Calculated properties

| crystal | space group | functional | remark | result |
|---|---|---|---|---|
| wurtzite cadmium(II) selenide | P6_3mc, No. 186 | optB86b-vdW | - | cell volume V (4 atoms) 116.3 Å³ |
| NdBiO2Cl2 | P4mm, No. 99 | hybrid DFT (HSE06) | - | cell volume V (Z = 1) 111.7 Å³ |
| Ag-Cu-In compound AgCu2In | P3m1, No. 156 | PET-MAD-S 1.6 (machine-learned potential) | - | cell volume V 185.0 Å³; number of atoms in the cell 12 |
| Hg3BeTe4 | P-43m | r2SCAN+rVV10 | - | cell volume V 249.4 Å³; number of atoms in the cell 8 |
| Pt5S4I2 | Immm, No. 71 | rev-vdW-DF2 | - | cell volume V (22 atoms) 488.4 Å³; volume per atom 22.20 Å³ |
| InGaNAs | I2_12_12_1, No. 24 | DFT-PBE | - | cell volume V (Z = 4) 310.6 Å³ |
| Ag-Cu-Al compound Ag3CuAl3 | I4mm, No. 107 | MACE-MPA-0 (machine-learned potential) | doubtful: it relaxed to a cell whose proportions differ from the given one's by over 8% | cell volume V (Z = 2) 221.8 Å³ |
| Rb-K-Bi compound RbK2Bi | Fm-3m, No. 225 | r2SCAN+rVV10 | - | cell volume V (Z = 4) 635.8 Å³ |
| ordered GaAs0.5P0.5 | Cm, No. 8 | GFN1-xTB (tight binding) | - | cell volume V (16 atoms) 370.5 Å³; volume per atom 23.16 Å³ |
| Pt4ZnAlSi (platinum zinc aluminum silicide) | P4/mmm, No. 123 | DFT (r2SCAN) | - | cell volume V (7 atoms) 103.2 Å³ |
| YSc2N3 (yttrium scandium nitride) | P-3m1, No. 164 | DFT (LDA) | - | cell volume V (6 atoms) 71.28 Å³; volume per atom 11.88 Å³ |
| gadolinium scandium oxide | P6_3cm, No. 185 | r2SCANh | - | cell volume V 411.6 Å³; number of atoms in the cell 30 |
| LiSbS2 | P3m1, No. 156 | DFT (r2SCAN) | - | cell volume V 102.3 Å³; number of formula units Z 1; volume per atom 25.58 Å³ |
| B2 PdIn | - | DFT (r2SCAN) | - | cell volume V 34.88 Å³; number of formula units Z 1 |
| aluminum oxide hydroxide | Cm, No. 8 | DFT (r2SCAN) | - | cell volume V 658.4 Å³; number of formula units Z 20; volume per atom 8.230 Å³ |
| Ti-Ag-Pd-Ga compound Ti2AgPdGa2 | P-6m2, No. 187 | TM | - | cell volume V 92.99 Å³; number of formula units Z 1; volume per atom 15.50 Å³ |
| VSnO4 (vanadium tin oxide) | Cmmm, No. 65 | mBEEF | - | cell volume V 132.5 Å³; number of formula units Z 2 |
| LuIn3 | Pm-3m | DFT-PBEsol | - | cell volume V (4 atoms) 92.51 Å³; volume per atom 23.13 Å³ |
| Ba-Ag-Ga compound Ba2Ag7Ga2 | C2/m, No. 12 | DFT (r2SCAN) | - | cell volume V 513.9 Å³; number of atoms in the cell 22; volume per atom 23.36 Å³ |
| Pb2YSbO6 | C2/m, No. 12 | DFT (r2SCAN) | - | cell volume V 286.8 Å³; number of atoms in the cell 20 |
| HgCd2SeTe2 | I-4m2, No. 119 | WC | - | cell volume V 380.0 Å³; number of formula units Z 2 |
| zinc(II) selenide | P3m1, No. 156 | vdW-DF-cx | - | cell volume V 374.7 Å³; number of formula units Z 8; volume per atom 23.42 Å³ |
| Ba-Sr-Ir compound Ba4Sr5Ir | I4/mmm, No. 139 | DFT (r2SCAN) | - | cell volume V 1089 Å³; number of formula units Z 2; volume per atom 54.44 Å³ |
| Nb-Ir compound NbIr | Pmma, No. 51 | SevenNet-0 (machine-learned potential) | - | cell volume V 65.00 Å³; number of formula units Z 2 |